Computed values

Within PBEsol+DMFT, Os₄FeGa₅ in P4/mmm, no. 123 (+1.6% biaxial strain in the (110) plane, other dimensions held) is found to have an electronic heat capacity coefficient γ of 33.94 mJ/(mol K²).